DFT results

half-Heusler LiMgBi [F-43m, cubic] / diffusion Monte Carlo on cohesion (with LDA's fixed nodes) / cohesive energy E$_{coh}$ from diffusion quantum Monte Carlo: 2.42 eV/atom
Y$_3$ScO$_6$ [Ia-3, cubic] / diffusion Monte Carlo on cohesion (with LDA's fixed nodes) / cohesive energy E$_{coh}$ from diffusion quantum Monte Carlo: 7.201 eV/atom
sodium oxide [Fm-3m, cubic] / diffusion Monte Carlo on cohesion (with LDA's fixed nodes) / cohesive energy E$_{coh}$ from diffusion quantum Monte Carlo: 3.05 eV/atom; vs observed: cohesive energy = 3.03 eV per atom (heats of formation)
orthorhombic dicalcium silicide / diffusion Monte Carlo on cohesion (with LDA's fixed nodes) / cohesive energy E$_{coh}$ from diffusion quantum Monte Carlo: 3.24 eV/atom
MgBeSi$_2$Sb$_4$ [I-4, tetragonal] / diffusion Monte Carlo on cohesion (with LDA's fixed nodes) / cohesive energy E$_{coh}$ from diffusion quantum Monte Carlo: 3.13 eV/atom